Computed values

* monoclinic CuHgPaTe3 (space group P2_1/m, monoclinic): r²SCAN+rVV10 effective hole mass parallel to b 0.77 mₑ, hole effective mass at 18 degrees from the direction perpendicular to the bc plane 7.0 mₑ, hole effective mass at 18° from the c axis 8.0 mₑ
* Ta6CoAs2 (space group P-62m): r2SCAN number of electrons in occupied 4p states per As atom 3.6, centroid of the occupied As 4p PDOS (EF = 0) -5.42 eV
* Mg2TiAu3 (space group P4/mmm), (101) surface, 6.0 Å film: PBEsol surface energy γ 1.4 J/m2
* tetragonal Hf3Fe2Ir (space group P4/mmm, tetragonal): r2SCAN ρλ along the worst axis 15.9 ×10⁻¹⁶ Ω m², current spin polarization 61 %
* tetragonal Sc3Au2In (space group P4/mmm, tetragonal): LDA calculated band gap Eg 0.0 eV
* orthorhombic LiSi2P3 (space group Imm2, orthorhombic), applied [001]–[100] shear of +2.25%: PBEsol lowest zone-center optical phonon frequency (negative if imaginary) 81.85 cm⁻¹
* rhombohedral Y2Hf3Zn2 (space group R3m, rhombohedral): r2SCAN bare intraband plasma frequency ħω_p 2.00 eV, minimum principal-axis bare plasma energy ħω_p,min 1.62 eV, energy of the lowest-lying plasmon 14.60 eV, solar absorptance αs (opaque) 43 %, T_vis of a 10 nm film 21 %, hyperbolic spectral bandwidth Δ(ħω) 0.00 eV
* monoclinic BaMgMnF7 (space group P2_1/c, monoclinic): r²SCAN+U size of the Mg NMR quadrupolar coupling CQ 4.55 MHz, max. NQR freq. (Mg) 1.28 MHz, electric field gradient Vzz at Mn 8.19 ×10²¹ V/m², EFG asymmetry parameter η at the Mn site 0.74, size of the Mn NMR quadrupolar coupling CQ 65.3 MHz, max. NQR freq. (Mn) 18.1 MHz